DFT results

DFT (r2SCAN) run on TaRu3RhAl3 in Amm2 finished: unit cell volume = 222.1 Å³, number of atoms in the cell = 16, volume per atom = 13.88 Å³
WC run on tetragonal W2CuNi in P4/mmm, no. 123 finished: unit cell volume (Z = 1) = 53.42 Å³